formula, space group, system, theory, remark, result
monoclinic K2Ag4S3, C2/m, "v_Ag, Wyckoff 4i, x = 0.49, y = 0, z = 0.62, growth conditions giving the defect its lowest formation energy", r²SCAN with HSE06 band edges, -, formation energy at the VBM for charge state 0 0.37 eV; formation energy at the VBM for charge state -1 0.40 eV
monoclinic LiTa3O8, C2/c, "Ti_Ta, 8f (0.24, 0.09, 0.75), growth conditions giving the lowest defect formation energy", r²SCAN with HSE06 band edges, -, formation energy at the VBM for charge state +2 -0.15 eV; formation energy at the VBM for charge state 0 2.01 eV; formation energy at the VBM for charge state -1 2.92 eV; formation energy at the VBM for charge state -2 7.59 eV
SrMgB2O5, P21/c, "N on O's site, site 4e at 0.28 0.08 0.55, in the growth that favours it most", r²SCAN with HSE06 band edges, -, formation energy at the VBM for charge state +1 1.78 eV; formation energy at the VBM for charge state 0 2.54 eV; formation energy at the VBM for charge state -1 5.05 eV
chalcopyrite ZnGeAs2, -, "As_Ge, defect formation energy minimized over growth conditions", r²SCAN with HSE06 band edges, -, formation energy at the VBM for charge state +1 0.27 eV; formation energy at the VBM for charge state 0 1.05 eV; formation energy at the VBM for charge state -1 2.21 eV
tetragonal K2Na4Be2O5, P42/mnm, "H_i, defect formation energy minimized over growth conditions", r²SCAN with HSE06 band edges, -, formation energy at the VBM for charge state +1 -1.15 eV; formation energy at the VBM for charge state -1 4.77 eV
K2AgAs3Se6, P21/c, "interstitial Se, in the growth that favours it most", r²SCAN+rVV10 with HSE06 band edges, further charges may be stable, formation energy at the VBM for charge state +2 0.23 eV; formation energy at the VBM for charge state +1 0.57 eV; formation energy at the VBM for charge state 0 1.02 eV; formation energy at the VBM for charge state -1 2.47 eV; formation energy at the VBM for charge state -2 3.92 eV
trigonal BaSb2O6, P-31m, "Cl_O, defect formation energy minimized over growth conditions", r²SCAN with HSE06 band edges, -, formation energy at the VBM for charge state +1 -1.44 eV; formation energy at the VBM for charge state -1 6.96 eV
tetragonal BaPdTe, I41md, "Se_Te, defect formation energy minimized over growth conditions", r²SCAN+rVV10 with HSE06 band edges, -, formation energy at the VBM for charge state 0 0.53 eV; formation energy at the VBM for charge state -1 1.81 eV